First-principles data

1. NiIr2 in Cmcm: HSE calculated band gap 0.00 eV
2. Cu₄La₄K₂S₉ in C2/m, monoclinic: r²SCAN electron mass (along b) 0.42 m_e, electron mass (along a) 0.90 m_e
3. SnLaRbBr₆ in P312, trigonal: MACE-MPA-0 (machine-learned potential) lowest optical phonon at the zone centre (negative if imaginary) 24.99 cm⁻¹
4. GaBiSr₂O₆ in P2₁/c, monoclinic: r²SCAN electrons per atom (filled shells, Ga 4p) 0.7, band centre from the valence band top (filled shells, Ga 4p) -3.36 eV, electrons per atom (filled shells, O 2p) 5.1, band centre from the valence band top (filled shells, O 2p) -1.62 eV
5. AuK₅O₂I₂ in Pbam, orthorhombic: r²SCAN+rVV10 highest phonon frequency 562 cm-1, highest longitudinal phonon frequency at gamma 560 cm-1, mean phonon frequency 149 cm-1, Debye temperature of the mean phonon frequency 286 K, widest phonon gap 211 cm-1, zero point energy 27.8 meV/atom
6. SrZnSe₂O₈ in R-3, rhombohedral, at 300 K: r²SCAN frequency below which heat is carried in 100 nm grains (50%) 60 cm-1, frequency below which heat is carried in 100 nm grains (90%) 240 cm-1
7. ZnIr₂Y in R3m, rhombohedral: r²SCAN volume 19.1 Å³/atom
8. TlInB₂O₆ in R-3, rhombohedral, substitutional N on the O site (NO): the study of a defect (r²SCAN, against HSE06's band edges) defect's formation energy in mid-gap, under the growth that favours it 4.88 eV
9. CaIn8 in I4/mmm: r²SCAN states at the Fermi level per eV per atom of its element (Ca 3d) 0.28, states at the Fermi level per eV per atom of its element (In 5s) 0.12, states at the Fermi level per eV per atom of its element (In 5p) 0.29
10. Rh₂RuMg₂Sc₅ in P4/mbm, tetragonal: r²SCAN volume 20.0 Å³/atom
11. GaNa₃I₄ in I4/mmm, tetragonal: LDA hole mass (harmonic mean over directions) 0.267 m_e, shear modulus (Hill average) 10.63 GPa, Young's modulus (Hill average) 27.44 GPa, elastic constant C11 50.78 GPa, elastic constant C12 7.17 GPa, elastic constant C13 7.76 GPa
12. La₄GeBi₂Se in P2/m, monoclinic: r²SCAN+rVV10 states at Fermi level with spin-orbit coupling 0.14 per eV per atom
13. Ga₃RuY in Pm-3m, cubic, yttrium 3d5/2 core state: HSE binding energy from the Fermi level 154.74 eV
14. SnFe₃Ge in R-3m, rhombohedral: r²SCAN states at the Fermi level per eV per atom of its element (Fe 3d) 0.71, states at the Fermi level per eV per atom of its element (Sn 5s) 0.050, states at the Fermi level per eV per atom of its element (Sn 5p) 0.26, states at the Fermi level per eV per atom of its element (Ge 4s) 0.036, states at the Fermi level per eV per atom of its element (Ge 4p) 0.44
15. InFeZnO₄ in P4/mmm, tetragonal: r²SCAN+U volume 14.1 Å³/atom
16. ReCaN₃ in C2/c, monoclinic: r²SCAN volume 15.5 Å³/atom
17. Ag₂Y₅Te in I4/mcm, tetragonal: r²SCAN shear modulus 25.9 GPa, Young's modulus 67.8 GPa, Poisson ratio 0.31, density 6.04 g/cm³, hydrostatic bulk modulus 58.8 GPa, universal anisotropy index 0.53
18. ZnAl2GeN4 in I-42m, C on N's site: HSE (remark: further charges may be stable) transition level above valence band (+2/0) 0.41 eV, transition level below conduction band (+2/0) 3.82 eV, transition level above valence band (0/-1) 1.74 eV, transition level below conduction band (0/-1) 2.49 eV
19. MnZrSi₂ in Immm, orthorhombic: r²SCAN absorption of a small sphere in water (400 to 700 nm) 13 μm²/μm³, absorption of a small sphere in water (700 to 1350 nm) 4.8 μm²/μm³
20. MnAg₂O₃ in C2/m, monoclinic: r²SCAN net moment 0.00 μB/atom
21. InS in Pnnm, orthorhombic, electrons as charge carriers: r²SCAN + SOC Seebeck coefficient at 900 K (doping 1e+18 per cm³) -594 μV/K, Seebeck coefficient at 900 K (doping 1e+19 per cm³) -397 μV/K, Seebeck coefficient at 900 K (doping 1e+20 per cm³) -210 μV/K, Seebeck coefficient at 900 K (doping 1e+21 per cm³) -105 μV/K
22. Ru₄SrP₁₂ in Im-3, cubic: r²SCAN mean Bader basin volume (Sr) 16.1 Å³, mean Bader basin volume (Ru) 15.3 Å³, mean Bader basin volume (P) 15.6 Å³
23. SrYCuS3 in P21/m: r²SCAN rms displacement at 298 K (Cu, a) 0.125 Å, rms displacement at 298 K (Cu, b) 0.121 Å, rms displacement at 298 K (Cu, c) 0.105 Å, rms displacement at 298 K (S, a) 0.092 Å, rms displacement at 298 K (S, b) 0.086 Å, rms displacement at 298 K (S, c) 0.088 Å
24. Mg3Ni2In2 in R-3m: r²SCAN (remark: metallic, and in good metals electrons carry most of the heat) bulk over shear modulus 2.26, longitudinal sound speed 4.60 km/s, transverse sound speed 2.43 km/s, mean sound speed 2.71 km/s, Debye temperature 310 K, minimum lattice thermal conductivity 0.78 W/(m K)